Calculated properties

HSE06 gives Ga2TlRbBr8 (R-3) a calculated least direct gap of 4.59 eV, a calculated band gap with spin-orbit coupling of 4.24 eV and a calculated least direct gap with spin-orbit coupling of 4.45 eV.
HSE06+D3(BJ) gives C20H16Cl4Cu4N4 (P-1) a calculated smallest direct gap of 2.688 eV.
r2SCAN gives La3Rh4Sn13 (Pm-3n) an electrons per atom (filled shells, La 5d) of 2.2, a band centre from the Fermi level (filled shells, La 5d) of -2.92 eV, an electrons per atom (filled shells, La 4f) of 0.2, a band centre from the Fermi level (filled shells, La 4f) of -1.63 eV, an electrons per atom (filled shells, Rh 4d) of 8.4 and a band centre from the Fermi level (filled shells, Rh 4d) of -2.87 eV.
r2SCAN predicts that Ga2Ag2Ca3 (Pbcm) has a states at the Fermi level of 0.47 per eV per atom.
r2SCAN gives SrLaPd2As2 (P-3m1) a band centre from the Fermi level (filled shells, As 4s) of -10.85 eV, an electrons per atom (filled shells, As 4p) of 4.0 and a band centre from the Fermi level (filled shells, As 4p) of -2.67 eV.
r2SCAN predicts that TcNbP (Pnma) has an interband ε2 (3 eV) of 21 and an interband ε2 (5 eV) of 12.
r2SCAN gives Ag2RhSr6 (P2_1/c) a shear modulus of 8.3 GPa, a Young's modulus of 21.8 GPa, a Poisson ratio of 0.31, a density of 4.05 g/cm³, a hydrostatic bulk modulus of 19.1 GPa and a universal anisotropy index of 0.36.
r2SCAN gives marshite (copper iodide) an electronic permittivity by r2SCAN of 5.77. In experiments on it, the electronic permittivity is 5.5 (zincblende).